Computed values

PBEsol predicts that ZrV2C2 (#71) has a conventional cell volume (Z = 2) of 120.6 Å³.
r2SCAN gives AgCuGa2Te3Se (#8) a cell volume V of 439.6 Å³ and a number of atoms in the cell of 16.
PBEsol predicts that B19 MoIr (#51) has a unit cell volume of 58.17 Å³, a number of formula units Z of 2 and a volume per atom of 14.54 Å³.
HSE06 predicts that RuCoGa2 (#12) has a unit cell volume (8 atoms) of 100.4 Å³.
r²SCAN+rVV10 gives Er2AsBr2 (#164) a cell volume V of 134.7 Å³, a number of formula units Z of 1 and a volume per atom of 26.93 Å³.
PBE predicts that MgZn2O3 (#156) has a unit cell volume (Z = 1) of 73.90 Å³ and a volume per atom of 12.32 Å³.
BEEF-vdW gives Zn2InAl2 (#139) a unit cell volume of 194.1 Å³, a number of atoms in the cell of 10 and a volume per atom of 19.41 Å³.
r2SCAN gives BiAlO3 (#160) a unit cell volume (hexagonal axes, Z = 3) of 168.3 Å³ and a volume per atom of 11.22 Å³.
SG4 predicts that CdIn2SnAs4 (#121) has a conventional cell volume of 448.5 Å³ and a number of formula units Z of 2.
r²SCAN+rVV10 gives La6Bi2AsSe3 (C2/m) a unit cell volume of 744.7 Å³, a number of atoms in the cell of 24 and a volume per atom of 31.03 Å³.
r2SCAN predicts that lead(II) sulfite (PbSO3) (#11) has a volume of the unit cell of 147.0 Å³ and a number of atoms in the cell of 10.
r2SCAN predicts that Ba2SrUO6 (R-3) has a conventional cell volume (hexagonal axes, Z = 3) of 523.2 Å³ and a volume per atom of 17.44 Å³.
LDA gives rutile titania a conventional cell volume of 60.63 Å³, a number of atoms in the cell of 6 and a volume per atom of 10.11 Å³.
r2SCAN gives beta-hafnium a volume of the unit cell (2 atoms) of 44.32 Å³.
r²SCAN+rVV10 predicts that LaSnTe (#129) has a unit cell volume of 188.4 Å³ and a number of formula units Z of 2.
PET-OMat-S (machine-learned potential) gives Pt2TiPdSiGe (#99) a volume of the unit cell (Z = 1) of 95.88 Å³ and a volume per atom of 15.98 Å³.
r²SCAN+SOC predicts that Pd4Cu (#139) has a cell volume V (Z = 2) of 142.6 Å³ and a volume per atom of 14.26 Å³.
OFR2 predicts that HfSe (P63/mmc) has a unit cell volume (4 atoms) of 75.09 Å³.
r²SCAN+rVV10 predicts that Cs2NiCrSe4 (#15) has a conventional cell volume (Z = 4) of 970.2 Å³ and a volume per atom of 30.32 Å³.
r²SCAN+U gives YbFePoO6 (P-31c) a volume of the conventional unit cell of 230.8 Å³ and a number of atoms in the cell of 18.
PBEsol predicts that W3V (#225) has a volume of the conventional unit cell of 239.7 Å³ and a number of formula units Z of 4.
r2SCAN gives YP5 (P21/m) a cell volume (12 atoms) of 245.5 Å³.
Tersoff (force field) predicts that diamond-cubic germanium has a volume of the unit cell of 181.0 Å³, a number of atoms in the cell of 8 and a volume per atom of 22.63 Å³.
r²SCAN+rVV10 gives CuZnTlP4 (#119) a unit cell volume of 271.5 Å³ and a number of formula units Z of 2.